Simulation summary

With PBEsol+DMFT, we obtain for Hf2TiVTa4Ge4 in Amm2 a γ of 15.41 mJ/(mol K²).
With PBEsol+DMFT, we obtain for CaLa2Cu2O6 (calcium lanthanum copper oxide) in I4/mmm a γ of 28.64 mJ/(mol K²).
Calculations on Co5Al intermetallic in P-62m with DFT-r2SCAN yield a ΔE_hull of 104 meV/atom, a cohesive energy (E_coh) of 4.61 eV/atom, a DOS at the Fermi level of 0.53 per eV per atom, a band value of the electronic specific heat coefficient of 7.50 mJ/(mol K²) and a ρ of 8.03 g/cm^3.
Calculations on La3Mo2WN6 (lanthanum molybdenum tungsten nitride) in C2/m with PBEsol+DMFT yield a γ of 11.14 mJ/(mol K²).
Calculations on CoNi7 in Fm-3m with PBEsol+DMFT yield a γ of 175.04 mJ/(mol K²).
With DFT-r2SCAN, we obtain for PaNp2O6 in Immm a ΔE_hull of 3 meV/atom, a cohesive energy (E_coh) of 7.39 eV/atom, a DOS at the Fermi level of 0.37 per eV per atom, a band value of the electronic specific heat coefficient of 7.83 mJ/(mol K²), a ρ of 10.93 g/cm^3 and a formation energy per atom including spin-orbit coupling of -3.801 eV/atom.
With DFT-r2SCAN, we obtain for VCrCoGa intermetallic in F-43m a ΔE_hull of 130 meV/atom, a cohesive energy (E_coh) of 4.04 eV/atom, a DOS at the Fermi level of 1.01 per eV per atom, a band value of the electronic specific heat coefficient of 9.48 mJ/(mol K²) and a ρ of 7.76 g/cm^3.
With DFT-r2SCAN, we obtain for Sc3MgO (scandium magnesium oxide) in Cm a ΔE_hull of 56 meV/atom, a cohesive energy (E_coh) of 4.59 eV/atom, a DOS at the Fermi level of 0.64 per eV per atom, a band value of the electronic specific heat coefficient of 7.50 mJ/(mol K²) and a ρ of 2.96 g/cm^3.